PET-OMAD-S (machine-learned potential) predicts that Mo2CuAl [I4/mmm, tetragonal] has a cell volume V of 113.6 Å³ and a number of atoms in the cell of 8.
r2SCAN+U gives Eu2MnSbO7 [Imma, orthorhombic] a unit cell volume of 552.2 Å³ and a number of atoms in the cell of 44.
DFT-r2SCAN predicts that CuBe2AlB2 [P-4m2, tetragonal] has a unit cell volume of 58.50 Å³, a number of formula units Z of 1 and a volume per atom of 9.750 Å³.
PET-MAD-S 1.6 (machine-learned potential) predicts that BaSrCaF6 [Imm2, orthorhombic] has a cell volume (Z = 2) of 295.2 Å³.
DFT-r2SCAN gives ordered YPt2Ga0.5Al1.5 [P-4m2, tetragonal] a unit cell volume of 181.8 Å³ and a number of atoms in the cell of 10.
DFT-HSE06 gives La4Zn2Al [R-3m] a cell volume (hexagonal axes, Z = 3) of 619.7 Å³.
DFT-r2SCAN gives Mg2Zn3Se5 [R3m, rhombohedral] a unit cell volume (hexagonal axes) of 723.4 Å³, a number of formula units Z of 3 and a volume per atom of 24.11 Å³.
rev-vdW-DF2 predicts that NbWHf2Te8 [Pmm2, orthorhombic] has a volume of the conventional unit cell (Z = 1) of 335.7 Å³.
r2SCAN+rVV10 predicts that ThC2 [C2] has a cell volume of 463.8 Å³ and a number of formula units Z of 10.
DFT-r2SCAN predicts that Sc4GaN5 [Immm] has a unit cell volume of 220.4 Å³ and a number of atoms in the cell of 20.
DFT-PBE gives LaNbC2 [P4/mmm, tetragonal] a unit-cell volume (Z = 1) of 59.78 Å³.
optB88-vdW gives body-centered cubic Ba a unit cell volume (2 atoms) of 123.6 Å³.